DFT results

HSE06+D3 run on LiAlP2Se6 (P-31c) finished: total spin moment = 0.00 μB/formula unit
r2SCAN+rVV10 run on Co2Sb3As (P21) finished: total spin moment = 0.00 μB/formula unit
r2SCAN+rVV10 run on half-Heusler FeTiTe finished: total spin moment = 0.00 μB/formula unit
r2SCAN run on Ca2Ir3O8 (C2/m) finished: total spin moment = 0.00 μB/formula unit
MS-PBEl run on NbVAs2Te2 (C2/c) (remark: another spin order may be lower) finished: total spin moment = 1.64 μB/formula unit
r2SCAN run on Sr2(O2)F2 (C2/m) finished: total spin moment = 0.00 μB/formula unit
HSEsol run on HfGeCl8 (P-1) finished: total spin moment = 0.00 μB/formula unit
HSE06+D3 run on Cu2VTe2 (R-3m) finished: total spin moment = 0.00 μB/formula unit
PBE run on Mg6CuS7 (R-3m) (remark: another spin order may be lower) finished: total spin moment = 0.81 μB/formula unit
PBE run on BaScGe (P4/nmm) finished: total spin moment = 0.53 μB/formula unit
r2SCAN run on RbAlH4 (I41/amd) finished: total spin moment = 0.00 μB/formula unit
r2SCAN run on Ho5AsS5 (C2/m) (remark: 4f moments left out) finished: total spin moment = 0.00 μB/formula unit
r2SCAN run on NiCrOs2O8 (Cmmm) finished: total spin moment = 2.67 μB/formula unit
WC run on Cr2PtAu5 (I4/mmm) (remark: another spin order may be lower) finished: total spin moment = 8.76 μB/formula unit
LAK run on VSi2C3 (P3m1) (remark: another spin order may be lower) finished: total spin moment = 0.99 μB/formula unit
r2SCAN+rVV10 run on La2ZnCrO6 (R-3) (remark: another spin order may be lower) finished: total spin moment = 2.0 μB/formula unit